r2SCAN+U shifted to the HSE06 gap run on NaFeP2O7 in P21/c finished: long-wavelength refractive index = 1.70, electronic dielectric constant = 2.89, n(589 nm) = 1.73, double refraction at long wavelengths = 0.043, refractive-index anisotropy at 589 nm = 0.050, Abbe no. = 27
r2SCAN+rVV10 shifted to the HSE06 gap run on C11H7NO2 in P-1 finished: long-wavelength refractive index = 1.84, electronic dielectric constant = 3.40, n(589 nm) = 1.93, double refraction at long wavelengths = 0.369, refractive-index anisotropy at 589 nm = 0.442, Abbe no. = 9.8
r2SCAN+U shifted to the HSE06 gap run on NaAgMoCl6 in P-31c finished: long-wavelength refractive index = 2.04, electronic dielectric constant = 4.18, n(589 nm) = 2.22, double refraction at long wavelengths = 0.028, refractive-index anisotropy at 589 nm = 0.140, photon energy at which the direct absorption coefficient reaches 1 μm⁻¹ = 1.49 eV
r2SCAN+rVV10 shifted to the HSE06 gap run on Ba3FeUSe6 in R-3c finished: long-wavelength refractive index = 2.52, electronic dielectric constant = 6.33, n(589 nm) = 2.99, double refraction at long wavelengths = 0.258, refractive-index anisotropy at 589 nm = 1.063, photon energy at which the direct absorption coefficient reaches 1 μm⁻¹ = 1.92 eV
r2SCAN+U+rVV10 shifted to the HSE06 gap run on Cs2NaVCl6 in Fm-3m finished: long-wavelength refractive index = 1.74, electronic dielectric constant = 3.03, n(589 nm) = 1.77, Abbe no. = 29, photon energy at which the direct absorption coefficient reaches 1 μm⁻¹ = 3.13 eV, calculated absorption onset energy minus bandgap = 0.17 eV
r2SCAN shifted to the HSE06 gap run on ZnZr2F11 in C2/c finished: long-wavelength refractive index = 1.71, electronic dielectric constant = 2.94, n(589 nm) = 1.97, double refraction at long wavelengths = 0.305, refractive-index anisotropy at 589 nm = 0.676, photon energy at which the direct absorption coefficient reaches 1 μm⁻¹ = 2.25 eV
r2SCAN shifted to the HSE06 gap run on Na5CuAs2 in P63/mmc finished: long-wavelength refractive index = 2.63, electronic dielectric constant = 6.89, n(589 nm) = 3.37, double refraction at long wavelengths = 0.509, refractive-index anisotropy at 589 nm = 1.446, photon energy at which the direct absorption coefficient reaches 1 μm⁻¹ = 1.59 eV
r2SCAN+U shifted to the HSE06 gap run on MgMn3CrO8 in C2/m finished: long-wavelength refractive index = 2.23, electronic dielectric constant = 4.98, n(589 nm) = 2.35, double refraction at long wavelengths = 0.210, refractive-index anisotropy at 589 nm = 0.234, photon energy at which the direct absorption coefficient reaches 1 μm⁻¹ = 2.42 eV
r2SCAN shifted to the HSE06 gap run on MgMnSe2 in P4/mmm finished: long-wavelength refractive index = 2.62, electronic dielectric constant = 6.89, n(589 nm) = 2.82, double refraction at long wavelengths = 0.019, refractive-index anisotropy at 589 nm = 0.050, photon energy at which the direct absorption coefficient reaches 1 μm⁻¹ = 2.81 eV
r2SCAN shifted to the HSE06 gap run on La6WO12 in R-3 finished: long-wavelength refractive index = 2.05, electronic dielectric constant = 4.19, n(589 nm) = 2.10, double refraction at long wavelengths = 0.042, refractive-index anisotropy at 589 nm = 0.045, Abbe no. = 30
r2SCAN+rVV10 shifted to the HSE06 gap run on BaSn2S5 in Pccn finished: long-wavelength refractive index = 2.51, electronic dielectric constant = 6.30, n(589 nm) = 2.72, double refraction at long wavelengths = 0.080, refractive-index anisotropy at 589 nm = 0.115, photon energy at which the direct absorption coefficient reaches 1 μm⁻¹ = 2.76 eV
r2SCAN+U shifted to the HSE06 gap run on AcNiRuO6 in P312 finished: long-wavelength refractive index = 2.54, electronic dielectric constant = 6.43, n(589 nm) = 2.87, double refraction at long wavelengths = 0.155, refractive-index anisotropy at 589 nm = 0.168, photon energy at which the direct absorption coefficient reaches 1 μm⁻¹ = 2.26 eV